DFT results

WC-type NbN, single germanium impurity atom | r²SCAN | enthalpy of solution of Ge substituting for N 4.33 eV | enthalpy of solution of Ge substituting for N at the solubility limit 4.78 eV | volume change per Ge atom substituting for N 13.4 Å3